{"compound": "PdCu2K3F9", "space_group": "P4/mmm, No. 123", "method": "r²SCAN+U", "unit cell volume [Å³]": 208.7, "number of formula units Z": 1}
{"compound": "La2SnSbTe2", "space_group": "P-4m2", "method": "r²SCAN", "unit cell volume (Z = 1) [Å³]": 189.9}
{"compound": "Pb5SSe3Te", "space_group": "I4mm, No. 107", "method": "r²SCAN", "unit cell volume [Å³]": 607.0, "number of atoms in the cell": 20, "volume per atom [Å³]": 30.35}
{"compound": "AlInNbHf", "space_group": "P4mm, No. 99", "method": "HSE06", "unit cell volume (Z = 1) [Å³]": 75.67}
{"compound": "In2HgPt3", "space_group": "P4/mmm, No. 123", "method": "r²SCAN", "unit cell volume (Z = 1) [Å³]": 106.6}
{"compound": "MgYCo4", "space_group": "F-43m", "method": "SevenNet-l3i5 (machine-learned potential)", "unit cell volume (24 atoms) [Å³]": 346.5}
{"compound": "Ag2BrCl", "space_group": "Cmmm, No. 65", "method": "BEEF-vdW", "unit cell volume [Å³]": 519.6, "number of formula units Z": 4}
{"compound": "cubic perovskite ZrSrO3", "method": "GGA-PBE", "unit cell volume (Z = 1) [Å³]": 72.25}
{"compound": "HfBaGe2O7", "space_group": "C2, No. 5", "method": "r²SCAN", "unit cell volume (Z = 2) [Å³]": 316.1, "volume per atom [Å³]": 14.37}
{"compound": "MoHf2Si6", "space_group": "I4/mmm, No. 139", "method": "r²SCAN", "unit cell volume (18 atoms) [Å³]": 270.1}
{"compound": "Ni3VSi8", "space_group": "Cmmm, No. 65", "method": "GGA-PBEsol", "unit cell volume [Å³]": 323.6, "number of formula units Z": 2, "volume per atom [Å³]": 13.48}
{"compound": "2H-NiAgO2", "space_group": "P63/mmc, No. 194", "method": "LDA", "unit cell volume (8 atoms) [Å³]": 85.97}